DFT results

At the PET-MAD-S 1.6 (machine-learned potential) level, orthorhombic Nb₃V₂Cr (#65) shows a unit-cell volume (12 atoms) of 186.0 Å³ and a volume per atom of 15.50 Å³.

At the PET-MAD-S 1.6+D3(BJ) (machine-learned potential) level, triclinic C₄H₈N₃O₄As (#1) shows a unit-cell volume of 193.8 Å³ and a number of atoms in the cell of 20.

At the r2SCAN level, monoclinic NaYI₄ (#13) shows a unit-cell volume (Z = 2) of 496.1 Å³.

At the r2SCAN level, tetragonal Ga₃BiTe₂ (#139) shows a unit-cell volume of 306.5 Å³ and a number of formula units Z of 2.

At the PBEsol level, rhombohedral LiHTa₂O₆ (#146) shows a unit-cell volume (hexagonal axes, Z = 3) of 328.4 Å³.

According to r2SCAN, tetragonal Au₄Zn₂Al (#139) has a unit-cell volume (Z = 2) of 238.7 Å³.

At the r2SCAN+rVV10 level, tetragonal Na₂PdCl₄ (#123) shows a unit-cell volume of 161.3 Å³, a number of formula units Z of 1 and a volume per atom of 23.05 Å³.

At the PBEsol level, trigonal PtCo₂Ni (#156) shows a unit-cell volume (Z = 1) of 47.49 Å³.